First-principles data

| crystal | case | theory | photodiode 3 dB bandwidth [GHz] | QE (λ = 670 nm) [%] | bandwidth-efficiency product (BEP) [GHz] | saturation photocurrent per unit area [A/cm²] |
|---|---|---|---|---|---|---|
| CdSnP₂ chalcopyrite | wavelength: 670, thickness: 2000, diameter: 20, bias: 3, gap: HSE06, bands: semilocal | a photodiode's simulation (drift-diffusion, with HSE06's gap and AMSET on r2SCAN's bands) | 39.93 | 100 | 39.93 | 3586.8 |